Q: What does r2SCAN+rVV10 with HSE06 band edges give for a film of Pm3̄m FeCo (110) on R3̄c IrF₃ (101̄4) (remark: this method failed a lab check: a barrier's change between two metals on one substrate)?
A: The Schottky barrier height for electrons is 2.43 eV and the Schottky barrier height for holes is 0.80 eV.

Task: estimate the r2SCAN meta-GGA result for Pd₃AuB in No. 12.
Answer: density of states at the Fermi level 0.32 per eV per atom

Q: What does r2SCAN meta-GGA give for TlIO₃ in No. 160 (remark: signs depend on the cell's orientation)?
A: The SHG coefficient d33 is -6.50 pm/V, the SHG coefficient d31 is -4.36 pm/V and the SHG coefficient d22 is 2.67 pm/V.

Task: estimate the r2SCAN meta-GGA result for the (100) surface of InAlSe2 in P-1 (14.8 Å film).
Answer: surface electron affinity 3.75 eV

Task: estimate the r2SCAN meta-GGA result for Lu(SeO₃)Cl in No. 62 (at 600 K).
Answer: median group speed of heat-carrying modes in the direction of poorest heat conduction 1.5 km/s and median heat-carrier lifetime in the least thermally conductive direction 4.2 ps

Q: What does r2SCAN meta-GGA give for FeRhAs in No. 11?
A: The first-neighbor distance r(Rh–As) is 2.39 Å and the closest Fe–Fe contact distance is 2.40 Å.

Task: estimate the r2SCAN+rVV10 result for Ba₂GaBi₅ in No. 107.
Answer: shear modulus G 10.0 GPa, Young modulus 25.8 GPa, Poisson's ratio ν 0.30 and density ρ 8.23 g/cc

Q: What does r2SCAN meta-GGA give for Ca₂Pt₄Ga₃Si in No. 115?
A: The plasma energy is 4.03 eV, the Fermi-surface rms average of vF is 5.12 ×10⁵ m/s, the ρ·λ is 16.3 ×10⁻¹⁶ Ω m², the ωp,min is 2.89 eV, the highest plasma frequency ωp in any direction is 4.49 eV and the ρ × λ (best axis) is 13.1 ×10⁻¹⁶ Ω m².